Calculated properties

Task: estimate the SevenNet-l3i5 (machine-learned potential) result for tetragonal Pb2TiSnO6 (No. 123).
Answer: volume of the unit cell 132.9 Å³ and number of formula units Z 1

Q: What does HSE give for monoclinic MgVF6 (No. 8)?
A: The conventional cell volume is 673.8 Å³, the number of atoms in the cell is 48 and the volume per atom is 14.04 Å³.

Q: What does r²SCAN give for hexagonal Sc2AlN (No. 194)?
A: The volume of the unit cell is 129.0 Å³, the number of atoms in the cell is 8 and the volume per atom is 16.12 Å³.

Task: estimate the GGA-PBEsol result for fluorite-type ScH2 (No. 225).
Answer: volume of the conventional unit cell (Z = 4) 105.7 Å³

Task: estimate the GGA-PBE result for cubic NiAg3 (No. 221).
Answer: unit cell volume (Z = 1) 64.10 Å³

Task: estimate the SevenNet-l3i5 (machine-learned potential) result for ScCuIn (F-43m).
Answer: cell volume (Z = 4) 247.7 Å³

Q: What does r²SCAN+rVV10 give for orthorhombic NaCHN4·H2O (No. 51)?
A: The unit cell volume is 200.6 Å³ and the number of formula units Z is 2.

Q: What does r²SCAN give for RbGeCl3 (P21/m)?
A: The unit-cell volume is 310.3 Å³ and the number of atoms in the cell is 10.